compound, space group, functional, result
Pd3GaSb, "P21/m, #11", DFT-r2SCAN, Pd 4d electron count per atom (filled states) 9.3; normalized first moment of the occupied Pd 4d projected density of states about E_F -3.18 eV; Ga 4s electron count per atom (filled states) 1.2; normalized first moment of the occupied Ga 4s projected density of states about E_F -6.39 eV; Ga 4p electron count per atom (filled states) 1.9; normalized first moment of the occupied Ga 4p projected density of states about E_F -3.59 eV
AcAlTeO6, "P-31c, #163", DFT-r2SCAN, Te 5s electron count per atom (filled states) 0.7; centroid of the occupied Te 5s PDOS (E_VBM = 0) -8.61 eV; Te 5p electron count per atom (filled states) 1.3; centroid of the occupied Te 5p PDOS (E_VBM = 0) -4.78 eV; O 2p electron count per atom (filled states) 5.0; centroid of the occupied O 2p PDOS (E_VBM = 0) -1.94 eV